Computed values

We ran PET-MAD-S 1.6+D3(BJ) (machine-learned potential) on Sb₄S₃SeTe₂ (space group #160) and found that its E_form is -0.23 eV atom⁻¹.
When Sn₂InRh₃Y₃ (space group #38) is calculated with DFT (r2SCAN), the E_form is -0.91 eV atom⁻¹.
When Cd₃ZnO₂S₂ (space group #5) is calculated with r2SCAN+D3(BJ), the E_form is -1.06 eV atom⁻¹.
When IrNi₂La₂ (space group #12) is calculated with DFT (r2SCAN), the E_form is -0.27 eV atom⁻¹.
We ran DFT (r2SCAN) on FeCuTlSe₂ (space group #119) and found that its E_form is -0.35 eV atom⁻¹.
We ran DFT (r2SCAN) on SnPt₅ (space group #65) and found that its E_form is -0.23 eV atom⁻¹.
We ran DFT (r2SCAN) on KO₂ (space group #15) and found that its E_form is -0.89 eV atom⁻¹. As measured, KO2 (tetragonal, I4/mmm) has a formation enthalpy of -284.5 kJ/mol (298 K).
When SrBa₃N₂F₂ (space group #160) is calculated with DFT (r2SCAN), the E_form is -1.98 eV atom⁻¹.